Calculated properties

Calculations on Rh<sub>4</sub>NiPt<sub>5</sub> intermetallic in P3m1, no. 156 with PBEsol+DMFT yield a γ of 66.82 mJ/(mol K²).
Calculations on Ca2MgRh4Ge3 in P-4m2 with r2SCAN yield an E above hull of 16 meV per atom, a cohesive energy (E<sub>coh</sub>) of 4.70 eV atom⁻¹, a DOS at the Fermi level of 0.37 per eV per atom, a band-structure Sommerfeld coefficient γ<sub>band</sub> of 8.7 mJ/(mol K²) and a density ρ of 6.77 g/cm3.
Calculations on CsRbWS4 in P21/m with r²SCAN+rVV10 yield a constant-volume heat capacity (Cv, 50 K) of 78.4 J/(mol K), a constant-volume heat capacity (Cv, 100 K) of 116.9 J/(mol K), a constant-volume heat capacity (Cv, 200 K) of 147.0 J/(mol K), a constant-volume heat capacity (Cv, 298 K) of 159.6 J/(mol K), a constant-volume heat capacity (Cv, 600 K) of 170.1 J/(mol K) and a constant-volume heat capacity (Cv, 1000 K) of 172.9 J/(mol K).
With PBEsol+DMFT, we obtain for the (100) facet of FeCo<sub>4</sub>Ge (iron cobalt germanide) in C2/m, no. 12 (14.9 Å film) a γ of 82.50 mJ/(mol K²).
With r2SCAN, we obtain for LaCu<sub>10</sub>In intermetallic in Pmmm, no. 47 an E above hull of 84 meV per atom, a cohesive energy (E<sub>coh</sub>) of 3.82 eV atom⁻¹, a DOS at the Fermi level of 0.39 per eV per atom, a band-structure Sommerfeld coefficient γ<sub>band</sub> of 11.0 mJ/(mol K²) and a density ρ of 8.40 g/cm3.
Calculations on Pd<sub>3</sub>Cd intermetallic in P6<sub>3</sub>/mmc, no. 194 with PBEsol+DMFT yield a γ of 2.616 mJ/(mol K²).
With r2SCAN, we obtain for Zr<sub>4</sub>TaAl<sub>3</sub> intermetallic in I4/mcm, no. 140 an E above hull of 37 meV per atom, a cohesive energy (E<sub>coh</sub>) of 5.60 eV atom⁻¹, a DOS at the Fermi level of 0.60 per eV per atom, a band-structure Sommerfeld coefficient γ<sub>band</sub> of 11.28 mJ/(mol K²), a density ρ of 6.53 g/cm3 and a formation energy with SOC of -0.413 eV atom⁻¹.
Calculations on stannite Cu<sub>2</sub>ZnSiTe<sub>4</sub> in I-42m, no. 121 with r²SCAN+rVV10, quasi-harmonic to first order, at constant pressure, with the electrons' part, if any yield a C<sub>P</sub> (r²SCAN, T = 300 K) of 191.2 J/(mol K).
Calculations on TiNbPt2Si2 in Pmc21 (1 + 1 superlattice) with PBEsol+DMFT yield a γ of 11.538 mJ/(mol K²).
With PBEsol+DMFT, we obtain for Co3SiGe2 in P-3m1 a γ of 25.038 mJ/(mol K²).
With r2SCAN, we obtain for La3WO6(BO3) in P63 a vibrational entropy at 50 K of 25 J/(mol K), a vibrational entropy at 100 K of 84 J/(mol K), a vibrational entropy at 200 K of 199 J/(mol K), a vibrational entropy at 298 K of 293 J/(mol K), a vibrational entropy at 600 K of 496 J/(mol K) and a vibrational entropy at 1000 K of 662 J/(mol K).
Calculations on Y<sub>3</sub>Cu<sub>3</sub>Zn intermetallic in C2/m, no. 12 with r2SCAN yield an E above hull of 33 meV per atom, a cohesive energy (E<sub>coh</sub>) of 3.90 eV atom⁻¹, a DOS at the Fermi level of 0.85 per eV per atom, a band-structure Sommerfeld coefficient γ<sub>band</sub> of 14.00 mJ/(mol K²) and a density ρ of 6.05 g/cm3.
With r2SCAN, we obtain for RuB in P63/mmc an E above hull of 69 meV per atom, a cohesive energy (E<sub>coh</sub>) of 6.53 eV atom⁻¹, a DOS at the Fermi level of 0.24 per eV per atom, a band-structure Sommerfeld coefficient γ<sub>band</sub> of 1.12 mJ/(mol K²) and a density ρ of 9.17 g/cm3.
Calculations on YRhPdSn intermetallic in F-43m, no. 216 with r2SCAN yield an E above hull of 70 meV per atom, a cohesive energy (E<sub>coh</sub>) of 5.05 eV atom⁻¹, a DOS at the Fermi level of 0.59 per eV per atom, a band-structure Sommerfeld coefficient γ<sub>band</sub> of 5.56 mJ/(mol K²), a density ρ of 9.28 g/cm3 and a formation energy with SOC of -0.811 eV atom⁻¹.
Calculations on HfTi<sub>4</sub>In<sub>5</sub> intermetallic in P4/mmm, no. 123 with r2SCAN yield an E above hull of 7 meV per atom, a cohesive energy (E<sub>coh</sub>) of 3.96 eV atom⁻¹, a DOS at the Fermi level of 0.50 per eV per atom, a band-structure Sommerfeld coefficient γ<sub>band</sub> of 11.7 mJ/(mol K²), a density ρ of 7.97 g/cm3 and a formation energy with SOC of -0.259 eV atom⁻¹.
Calculations on Mg<sub>2</sub>Cd<sub>3</sub>Se<sub>5</sub> (magnesium cadmium selenide) in I-4m2, no. 119 with r²SCAN, harmonic yield a r2SCAN ratio of the top to the bottom of the first phonon gap (1 if gapless) of 1.26, a zero-point energy (r2SCAN) of 27.7 meV per atom and a vib. entropy (298 K, r2SCAN) of 392 J/(mol K).